Calculated properties

crystal; space group; case; theory; remark; result
WVAs2; Pmc21, No. 26; -; optB86b-vdW; -; density of electronic states g(E) within roughly 0.2 eV on either side of the Fermi level 0.626 states/eV per atom
Sn3Ge2C; I-4m2; -2% uniaxial strain along [001]; HSE12s; -; "density of electronic states g(E) within roughly 0.2 eV on either side of the Fermi level 0.043 states/eV per atom; E(ε) − E(0) 2.551 meV/atom; tension-positive uniaxial stress -1.741 GPa"
Sn2Mn2Y; I4/mmm, No. 139; -; HSE06; not the ground state; "density of electronic states g(E) within roughly 0.2 eV on either side of the Fermi level 0.258 states/eV per atom; near-EF spin polarization -25.56 %; highest spin magnetic moment among all atomic sites 4.306 Bohr magnetons"
AgMgBa; Pnma, No. 62; (001) surface, 9.0 Å film; HSE12s; doubtful; density of electronic states g(E) within roughly 0.2 eV on either side of the Fermi level 0.677 states/eV per atom
PtCo2Ir; P4/nmm, No. 129; (100) surface, 5.6 Å film; r2SCAN; -; "density of electronic states g(E) within roughly 0.2 eV on either side of the Fermi level 0.935 states/eV per atom; near-EF spin polarization -27.31 %; highest spin magnetic moment among all atomic sites 2.159 Bohr magnetons"
NiPdIn4; P4/mmm; -; LAK; -; density of electronic states g(E) within roughly 0.2 eV on either side of the Fermi level 0.443 states/eV per atom
Cu3Ir; C2/m, No. 12; -1% biaxial strain in the (001) plane; r2SCAN; -; "density of electronic states g(E) within roughly 0.2 eV on either side of the Fermi level 0.653 states/eV per atom; average Fermi velocity 3.923 10⁵ m/s; E(ε) − E(0) 1.838 meV/atom; average in-plane stress (σxx + σyy)/2 (tensile > 0) -2.258 GPa"
Cu3Co4; I4/mmm, No. 139; -3% uniaxial strain along [100], other dimensions held; r2SCAN; -; "density of electronic states g(E) within roughly 0.2 eV on either side of the Fermi level 0.619 states/eV per atom; near-EF spin polarization -58.33 %; highest spin magnetic moment among all atomic sites 1.769 Bohr magnetons"